Computed values

compound  space group  theory  remark  result
I1 P1 Yb2  R-3m  r2SCAN+rVV10  -  distance to the convex hull 0.0 meV atom⁻¹; cohesive energy 3.99 eV atom⁻¹; N(E$_{F}$) 0.68 per eV per atom; unenhanced Sommerfeld coefficient γ 6.44 mJ/(mol K²); crystal density 7.78 g/cc; formation energy with SOC -1.596 eV atom⁻¹
In1 Sr3 Zn2  P4/mmm  r²SCAN  -  distance to the convex hull 48 meV atom⁻¹; cohesive energy 2.08 eV atom⁻¹; N(E$_{F}$) 0.59 per eV per atom; unenhanced Sommerfeld coefficient γ 8.34 mJ/(mol K²); crystal density 4.58 g/cc
ThV2Al20  Fd-3m  r²SCAN  -  distance to the convex hull 0.0 meV atom⁻¹; cohesive energy 4.01 eV atom⁻¹; N(E$_{F}$) 0.34 per eV per atom; unenhanced Sommerfeld coefficient γ 18.2 mJ/(mol K²); crystal density 3.84 g/cc; formation energy with SOC -0.221 eV atom⁻¹
MnNi9Sb2  P4/mmm  r²SCAN  -  distance to the convex hull 25 meV atom⁻¹; cohesive energy 4.31 eV atom⁻¹; N(E$_{F}$) 0.49 per eV per atom; unenhanced Sommerfeld coefficient γ 13.9 mJ/(mol K²); crystal density 9.42 g/cc; formation energy with SOC -0.125 eV atom⁻¹
C2 Nb2 Ti1  C2/c  r²SCAN  -  distance to the convex hull 53 meV atom⁻¹; cohesive energy 7.26 eV atom⁻¹; N(E$_{F}$) 0.66 per eV per atom; unenhanced Sommerfeld coefficient γ 7.80 mJ/(mol K²); crystal density 6.64 g/cc
Cu1 Mg8  I4/mmm  r²SCAN  -  distance to the convex hull 69 meV atom⁻¹; cohesive energy 1.92 eV atom⁻¹; N(E$_{F}$) 0.39 per eV per atom; unenhanced Sommerfeld coefficient γ 8.37 mJ/(mol K²); crystal density 2.30 g/cc
Cu5 Ge2 Mg1  P4/mmm  r²SCAN  -  distance to the convex hull 109 meV atom⁻¹; cohesive energy 3.59 eV atom⁻¹; N(E$_{F}$) 0.21 per eV per atom; unenhanced Sommerfeld coefficient γ 3.92 mJ/(mol K²); crystal density 7.61 g/cc
Cr4 Ga3 N3 Zr2  C2/c  r²SCAN  -  distance to the convex hull 90 meV atom⁻¹; cohesive energy 4.79 eV atom⁻¹; N(E$_{F}$) 0.58 per eV per atom; unenhanced Sommerfeld coefficient γ 16.4 mJ/(mol K²); crystal density 7.13 g/cc
MnRhCuSn  F-43m  r²SCAN  -  distance to the convex hull 63 meV atom⁻¹; cohesive energy 4.23 eV atom⁻¹; N(E$_{F}$) 0.43 per eV per atom; unenhanced Sommerfeld coefficient γ 4.08 mJ/(mol K²); crystal density 9.34 g/cc; formation energy with SOC -0.266 eV atom⁻¹
Au1 Mg1 Zr1  P-62m  r²SCAN  -  distance to the convex hull 34 meV atom⁻¹; cohesive energy 4.08 eV atom⁻¹; N(E$_{F}$) 0.87 per eV per atom; unenhanced Sommerfeld coefficient γ 6.15 mJ/(mol K²); crystal density 8.72 g/cc; formation energy with SOC -0.518 eV atom⁻¹
LaPd4CuSb2  R-3m  r²SCAN  -  distance to the convex hull 100 meV atom⁻¹; cohesive energy 4.27 eV atom⁻¹; N(E$_{F}$) 0.48 per eV per atom; unenhanced Sommerfeld coefficient γ 8.96 mJ/(mol K²); crystal density 9.41 g/cc; formation energy with SOC -0.600 eV atom⁻¹
Ti1 V5  Cmmm  r²SCAN  -  distance to the convex hull 18 meV atom⁻¹; cohesive energy 4.66 eV atom⁻¹; N(E$_{F}$) 1.33 per eV per atom; unenhanced Sommerfeld coefficient γ 18.84 mJ/(mol K²); crystal density 5.85 g/cc
In1 Pd5 Y12  Immm  r²SCAN  -  distance to the convex hull 4 meV atom⁻¹; cohesive energy 4.63 eV atom⁻¹; N(E$_{F}$) 0.79 per eV per atom; unenhanced Sommerfeld coefficient γ 33.7 mJ/(mol K²); crystal density 5.97 g/cc
La5Ir3Al2  I213  r²SCAN  -  distance to the convex hull 0.0 meV atom⁻¹; cohesive energy 5.59 eV atom⁻¹; N(E$_{F}$) 1.01 per eV per atom; unenhanced Sommerfeld coefficient γ 23.9 mJ/(mol K²); crystal density 8.74 g/cc; formation energy with SOC -0.758 eV atom⁻¹
C1 Mn2 Zn1  P6$_{3}$/mmc  r²SCAN  -  distance to the convex hull 20 meV atom⁻¹; cohesive energy 3.97 eV atom⁻¹; N(E$_{F}$) 0.35 per eV per atom; unenhanced Sommerfeld coefficient γ 3.36 mJ/(mol K²); crystal density 6.80 g/cc
Ca2CuGe2  C2/m  r²SCAN  -  distance to the convex hull 6 meV atom⁻¹; cohesive energy 3.77 eV atom⁻¹; N(E$_{F}$) 0.31 per eV per atom; unenhanced Sommerfeld coefficient γ 3.65 mJ/(mol K²); crystal density 4.53 g/cc
Au4 Ba1 Si1  Cmcm  r²SCAN  -  distance to the convex hull 95 meV atom⁻¹; cohesive energy 3.83 eV atom⁻¹; N(E$_{F}$) 0.29 per eV per atom; unenhanced Sommerfeld coefficient γ 4.14 mJ/(mol K²); crystal density 11.65 g/cc; formation energy with SOC -0.427 eV atom⁻¹
Ni1 Sr8 Zn2  C2/m  r2SCAN+rVV10  -  distance to the convex hull 101 meV atom⁻¹; cohesive energy 2.15 eV atom⁻¹; N(E$_{F}$) 0.82 per eV per atom; unenhanced Sommerfeld coefficient γ 21.1 mJ/(mol K²); crystal density 3.12 g/cc
Fe1 Ge3 Hf3  C2/m  r²SCAN  -  distance to the convex hull 35 meV atom⁻¹; cohesive energy 5.66 eV atom⁻¹; N(E$_{F}$) 0.40 per eV per atom; unenhanced Sommerfeld coefficient γ 6.58 mJ/(mol K²); crystal density 11.22 g/cc; formation energy with SOC -0.601 eV atom⁻¹
Al6 Ir1  Cmcm  r²SCAN  -  distance to the convex hull 64 meV atom⁻¹; cohesive energy 4.46 eV atom⁻¹; N(E$_{F}$) 0.33 per eV per atom; unenhanced Sommerfeld coefficient γ 5.46 mJ/(mol K²); crystal density 5.39 g/cc; formation energy with SOC -0.361 eV atom⁻¹
BiF4  I41/amd  r²SCAN  -  distance to the convex hull 64 meV atom⁻¹; cohesive energy 3.31 eV atom⁻¹; N(E$_{F}$) 0.12 per eV per atom; unenhanced Sommerfeld coefficient γ 1.35 mJ/(mol K²); crystal density 6.64 g/cc; formation energy with SOC -2.028 eV atom⁻¹
Er2 Ni2 Pb1  Cmmm  r²SCAN  4f levels left out  distance to the convex hull 0.0 meV atom⁻¹; N(E$_{F}$) 0.57 per eV per atom; unenhanced Sommerfeld coefficient γ 6.75 mJ/(mol K²); crystal density 10.92 g/cc; formation energy with SOC -0.567 eV atom⁻¹
Ba2ZnSbTe5  Cmc21  r2SCAN+rVV10  -  distance to the convex hull 66 meV atom⁻¹; cohesive energy 3.43 eV atom⁻¹; N(E$_{F}$) 0.22 per eV per atom; unenhanced Sommerfeld coefficient γ 4.68 mJ/(mol K²); crystal density 5.79 g/cc; formation energy with SOC -1.037 eV atom⁻¹
Hf1 Nb2 Ti3  C2/m  r²SCAN  -  distance to the convex hull 89 meV atom⁻¹; cohesive energy 5.47 eV atom⁻¹; N(E$_{F}$) 1.28 per eV per atom; unenhanced Sommerfeld coefficient γ 18.18 mJ/(mol K²); crystal density 7.62 g/cc; formation energy with SOC 0.078 eV atom⁻¹